Simulation summary

According to r2SCAN, W72Ti28 metallic glass (remark: a learned potential made the glass; some cells are partly ordered; this method failed its lab check) has a total thermal conductivity (600 K) of 10.7 W/(m K).